Calculations on tetragonal PdZnO2 in P4_2/mmc, #131 (temperature: 300) with DFT (r2SCAN) yield a phonon thermal conductivity κph in the direction where it is highest, from the Boltzmann equation with r2SCAN at 300 K of 41.96 W/(m·K), an isotope-pure κph at T = 300 K, averaged over directions (BTE, r2SCAN) of 36.83 W/(m·K), a proportion of heat-carrying phonon scattering due to four-phonon interactions in an r2SCAN BTE calculation at 300 K of 10.7 %, a phonon mean free path at 50% cumulative lattice thermal conductivity at 300 K (BTE, r2SCAN) of 57.2 nm, a lattice thermal conductivity κa at 300 K from r2SCAN BTE calculations of 41.96 W/(m·K) and a lattice thermal conductivity along the b axis at 300 K (BTE, r2SCAN) of 41.96 W/(m·K).
With r2SCAN+rVV10, we obtain for rhombohedral AlS in R-3m, #166 (temperature: 300) a phonon thermal conductivity κph in the direction where it is highest, from the Boltzmann equation with r2SCAN at 300 K of 43.74 W/(m·K), an isotope-pure κph at T = 300 K, averaged over directions (BTE, r2SCAN) of 30.49 W/(m·K), a proportion of heat-carrying phonon scattering due to four-phonon interactions in an r2SCAN BTE calculation at 300 K of 9.5 %, a phonon mean free path at 50% cumulative lattice thermal conductivity at 300 K (BTE, r2SCAN) of 89.0 nm, a lattice thermal conductivity κa at 300 K from r2SCAN BTE calculations of 43.74 W/(m·K) and a lattice thermal conductivity along the b axis at 300 K (BTE, r2SCAN) of 43.74 W/(m·K).
With r2SCAN+rVV10, we obtain for WZ InP a phonon thermal conductivity κph in the direction where it is highest, from the Boltzmann equation with r2SCAN at 300 K of 60.48 W/(m·K).
With r2SCAN+rVV10, we obtain for SnCdP2 chalcopyrite a phonon thermal conductivity κph in the direction where it is highest, from the Boltzmann equation with r2SCAN at 300 K of 16.98 W/(m·K).